Calculated properties

With r2SCAN shifted to the HSE06 gap, we obtain for SrCuCmS3 in Cmcm a calculated onset above band gap of 0.62 eV, an onset of direct absorption at 10 per μm of 3.38 eV, a direct absorption at 589 nm of 0.00 per μm and an efficiency of an ideal solar cell 0.5 μm thick by direct absorption of 5.2 %. With r2SCAN shifted to the HSE06 gap, we obtain for LuCu2ScO2Se2 in P4mm a calculated onset above band gap of 0.06 eV, an onset of direct absorption at 10 per μm of 2.90 eV, a direct absorption at 589 nm of 0.00 per μm and an efficiency of an ideal solar cell 0.5 μm thick by direct absorption of 14.8 %. Calculations on Cs2CePmSe4 in P2/m with r2SCAN+rVV10 shifted to the HSE06 gap (remark: 4f levels left out) yield a calculated onset above band gap of 0.28 eV, an onset of direct absorption at 10 per μm of 4.69 eV, a direct absorption at 589 nm of 0.00 per μm and an efficiency of an ideal solar cell 0.5 μm thick by direct absorption of 3.2 %. With r2SCAN shifted to the HSE06 gap + spin-orbit coupling, we obtain for Rb2UO2S2 in C2/m a calculated onset above band gap of 0.13 eV, an onset of direct absorption at 10 per μm of 2.74 eV, a direct absorption at 589 nm of 0.00 per μm and an efficiency of an ideal solar cell 0.5 μm thick by direct absorption of 12.2 %. Calculations on AgScSnTe3 in P2_1/m with r2SCAN+rVV10 shifted to the HSE06 gap yield a calculated onset above band gap of 0.57 eV, an onset of direct absorption at 10 per μm of 1.83 eV, a direct absorption at 589 nm of 41 per μm and an efficiency of an ideal solar cell 0.5 μm thick by direct absorption of 19.3 %. With r2SCAN shifted to the HSE06 gap, we obtain for NaMgIrO4 in Imma a calculated onset above band gap of 0.23 eV, an onset of direct absorption at 10 per μm of 2.64 eV, a direct absorption at 589 nm of 0.00 per μm and an efficiency of an ideal solar cell 0.5 μm thick by direct absorption of 14.7 %. With r2SCAN shifted to the HSE06 gap, we obtain for Pr2TmCuS5 in Cmc21 (remark: 4f levels left out) a calculated onset above band gap of 0.39 eV, an onset of direct absorption at 10 per μm of 1.52 eV, a direct absorption at 589 nm of 6.3 per μm and an efficiency of an ideal solar cell 0.5 μm thick by direct absorption of 23.5 %. With r2SCAN+rVV10 shifted to the HSE06 gap, we obtain for K3LaNd2Te6 in C2/m (remark: 4f levels left out) a calculated onset above band gap of 0.69 eV, an onset of direct absorption at 10 per μm of 2.81 eV, a direct absorption at 589 nm of 0.00 per μm and an efficiency of an ideal solar cell 0.5 μm thick by direct absorption of 6.6 %.